HSE06+D3 predicts that BaNd2Ti3O10 [P21/m] (remark: it relaxed far from the starting structure) has a low-frequency dielectric constant of 46.1. As measured, BaNd2Ti3O10 (phase not stated) has a static permittivity of 60 (ceramic, at 4.2 GHz).

r²SCAN+rVV10 gives PrTbYb2S6 [P21/m] (absolute temperature 300 K) a median phonon mean free path for heat conduction of 51 nm, a median group velocity vg of the heat carriers of 2.1 km s⁻¹ and a thermal-conductivity-weighted median phonon lifetime of 20 ps.